Calculated properties

According to r²SCAN, Br2Cl4Cs2Nb in I4/mmm has a cell volume (Z = 2) of 585.2 Å³.
At the r²SCAN level, Cu8Rh7Sr3 in Cmmm shows a cell volume of 587.9 Å³ and a number of formula units Z of 2.
According to r2SCAN+rVV10, AlInN4Sn3 in Pc has a cell volume of 564.1 Å³ and a number of atoms in the cell of 36.
According to r2SCAN+rVV10, AsSe4Th5 in Immm has a cell volume (Z = 2) of 523.0 Å³ and a volume per atom of 26.15 Å³.
According to r²SCAN, Zr5Ti3Ge4O24 in C2 has a cell volume (72 atoms) of 749.5 Å³.
At the r²SCAN level, LaRu2 in P63/mmc shows a cell volume (12 atoms) of 226.0 Å³.
According to MS-PBEl, LaCoIrAsP in C222 has a cell volume of 351.1 Å³ and a number of atoms in the cell of 20.
According to r2SCAN+rVV10, TiSnTe4 in P3m1 has a cell volume (Z = 1) of 182.7 Å³.
At the r²SCAN level, AuH2Pt2 in I4/mmm shows a cell volume of 110.7 Å³, a number of formula units Z of 2 and a volume per atom of 11.07 Å³.
At the MACE-MPA-0 (machine-learned potential) level, AlNi2Ta in Immm shows a cell volume (Z = 2) of 106.5 Å³.
At the GFN1-xTB (tight binding) level, hexagonal-diamond Ge in P63/mmc shows a cell volume of 97.38 Å³, a number of atoms in the cell of 4 and a volume per atom of 24.35 Å³.
At the GGA-PBEsol level, Hf3ZrC2N2 in Pm shows a cell volume of 95.32 Å³ and a number of formula units Z of 1.
According to optB86b-vdW, AlAs has a cell volume (8 atoms) of 186.1 Å³.
At the BEEF-vdW level, BrInS in Pmn21 shows a cell volume (Z = 2) of 199.4 Å³.
At the LDA level, Al3CePt2 in P6/mmm shows a cell volume (6 atoms) of 103.3 Å³.
According to HISS, Al2GaHf in Fmmm has a cell volume (Z = 4) of 272.3 Å³ and a volume per atom of 17.02 Å³.
At the r²SCAN level, AlB12La4Mn3Si4 in C222 shows a cell volume of 654.7 Å³, a number of atoms in the cell of 48 and a volume per atom of 13.64 Å³.
According to Tersoff (force field), zinc-blende GaAs in F-43m has a cell volume (Z = 4) of 180.6 Å³.
At the GGA-PBE level, Li2Ni3Si in P-3m1 shows a cell volume (6 atoms) of 64.38 Å³.
According to PBEsol0, Al3As2InP2 in R3m has a cell volume (hexagonal axes) of 538.4 Å³, a number of atoms in the cell of 24 and a volume per atom of 22.43 Å³.
According to r²SCAN, CrSe in P63/mmc has a cell volume (Z = 2) of 77.03 Å³.
At the GGA-PBEsol level, PtTiZn2 in Fm-3m shows a cell volume (16 atoms) of 224.3 Å³.
According to GGA-PBEsol, BiIr4Sb3Se4 in R3 has a cell volume (hexagonal axes) of 720.3 Å³ and a number of atoms in the cell of 36.
At the GGA-PBEsol level, BaCuPdSb2 in P4/nmm shows a cell volume (10 atoms) of 232.9 Å³.